crystal & space group & case & theory & longest distance from Rh to its first shell of neighbours [Å] & strain normal to the (001) plane [%] \\
\hline
Cu2AlRh & Pmm2, #25 & -1% (001) biaxial strain & DFT (r2SCAN) & 2.750 & 0.925 \\